Calculated properties

compound	space group	functional	remark	result
Ba$_{2}$Mn(BO$_{3}$)$_{2}$	R$\bar{3}$m	r²SCAN+U shifted to the HSE06 gap	-	RI (long-wavelength limit) 1.82; electronic dielectric constant 3.32; refractive index at 589 nm 1.84; birefringence in the long-wavelength limit 0.087; Δn(589 nm) 0.092; Abbe number 51
La$_{4}$ScAu$_{2}$Bi	I4/mcm	r²SCAN+rVV10	-	mean atomic volume 29.4 Å3/atom
Sr$_{24}$YSi$_{7}$O$_{8}$	Pm	r²SCAN+rVV10	the magnetic order is undecided	maximum atomic magnetic moment μ$_{max}$ 1.13 Bohr magnetons; magnetization 0.06 T; magnitude of the spin polarisation of the Fermi-level density of states 69 %
Ti2V3W2	R-3m	r²SCAN	-	mean atomic volume 15.2 Å3/atom
Gd$_{3}$WO$_{6}$(BO$_{3}$)	P6$_{3}$	HSE06	-	theoretical lowest direct bandgap 4.89 eV; theoretical E$_{g}$^SOC 4.78 eV
InGaSe$_{3}$	Cc	r²SCAN+rVV10	-	formation energy relative to the convex hull 17 meV per atom; atomisation energy per atom 3.43 eV atom⁻¹; mass per unit volume 5.23 g/cm^3
NiNF	P$\bar{3}$m1	r²SCAN+rVV10	-	conduction-band effective mass parallel to the ab plane 0.63 m_0; electron effective mass m$_{e}$* along the c direction 5.2 m_0
Mn$_{2}$O$_{3}$	P$\bar{1}$	r²SCAN+U	-	magnetic moment per atom 0.00 μ_B/atom